DFT results

formula	symmetry	method	result
CsIn3Cl8	P-3m1	r²SCAN+rVV10 shifted to the HSE06 gap	refractive index at long wavelengths 1.65; electronic permittivity 2.73; refractive index at 589 nm 1.70; birefringence at long wavelengths 0.057; birefringence at 589 nm 0.071; Abbe number 18
Rb2Sc4O7	P-31m	r²SCAN shifted to the HSE06 gap	refractive index at long wavelengths 1.86; electronic permittivity 3.48; refractive index at 589 nm 1.89; birefringence at long wavelengths 0.014; birefringence at 589 nm 0.014; Abbe number 42
Cd(C4H3N2Cl)2(SCN)2	P-1	r²SCAN+rVV10 shifted to the HSE06 gap	refractive index at long wavelengths 1.81; electronic permittivity 3.28; refractive index at 589 nm 1.86; birefringence at long wavelengths 0.472; birefringence at 589 nm 0.522; Abbe number 22
Fr2Cu2TiTe4	C222	r²SCAN+rVV10 shifted to the HSE06 gap	refractive index at long wavelengths 2.65; electronic permittivity 7.01; refractive index at 589 nm 3.36; birefringence at long wavelengths 0.172; birefringence at 589 nm 0.368; onset of direct absorption at 1 per μm 2.07 eV